DFT results

ordered Mg₀.₆Zn₀.₄Te (I-4m2) by HSE06 with spin-orbit coupling where it matters, at 300 K → density-of-states mass of the holes in HSE06 0.90 mₑ